Computed values

[r2SCAN meta-GGA] HfScCa2P4 (P2/m, monoclinic): 46 component of the elastic stiffness tensor in Voigt notation = 22.3 GPa
[r2SCAN meta-GGA] Ru6MnTi5 (Immm, orthorhombic): 44 component of the elastic stiffness tensor in Voigt notation = 95.1 GPa, 55 component of the elastic stiffness tensor in Voigt notation = 136 GPa, 66 component of the elastic stiffness tensor in Voigt notation = 93.3 GPa
[r2SCAN meta-GGA] In3AgCu2La3 (P-62m, hexagonal): 11 component of the elastic stiffness tensor in Voigt notation = 91.0 GPa, 12 component of the elastic stiffness tensor in Voigt notation = 30.1 GPa, 13 component of the elastic stiffness tensor in Voigt notation = 63.6 GPa, 33 component of the elastic stiffness tensor in Voigt notation = 97.6 GPa, 44 component of the elastic stiffness tensor in Voigt notation = 38.8 GPa
[r2SCAN meta-GGA] RuV2B2 (Cmmm, orthorhombic): 11 component of the elastic stiffness tensor in Voigt notation = 557 GPa, 12 component of the elastic stiffness tensor in Voigt notation = 151 GPa, 13 component of the elastic stiffness tensor in Voigt notation = 178 GPa, 22 component of the elastic stiffness tensor in Voigt notation = 600 GPa, 23 component of the elastic stiffness tensor in Voigt notation = 175 GPa, 33 component of the elastic stiffness tensor in Voigt notation = 480 GPa